First-principles data

Cd2MnTe3 (space group P6_3mc, hexagonal) by MACE-MPA-0 (machine-learned potential) (remark: not the ground state) -> unit-cell volume 428.6 Å³, number of formula units Z 2, volume per atom 35.71 Å³